Calculated properties

ZnBeTe2 (space group Pmn2_1), antisite Zn on the Te sublattice (ZnTe), site at 0 0.1 0.38, multiplicity 2, Wyckoff letter a; DD-RSH-CAM; transition level above valence band (+2/+1): 0.71 eV; transition level below conduction band (+2/+1): 2.16 eV; transition level above valence band (+1/0): 1.16 eV; transition level below conduction band (+1/0): 1.71 eV; transition level above valence band (0/-1): 1.44 eV; transition level below conduction band (0/-1): 1.43 eV
beta-La2WO6 (space group P212121), interstitial La; HSE; transition level above valence band (+3/+2): 3.40 eV; transition level below conduction band (+3/+2): 1.35 eV